Computed values

Crystal, Symmetry, experimental value, Method, Energy above hull (E_hull) [meV/atom], Cohesive energy [eV/atom], Density [g/cc]
PdP2, Pa-3, "PdP2 (monoclinic, C2/c): density = 5.631 g/cm³ (single crystal, X-ray density, single-crystal X-ray diffraction)", r²SCAN, 59, 4.06, 5.91